{"compound": "Th3AsN3", "space_group": "R-3", "system": "C on N's site", "method": "r2SCAN+rVV10, against HSE06's band edges", "classical capture barrier [eV]": 0.14, "acceptor-related photoluminescence band maximum ħω_max [eV]": 0.35}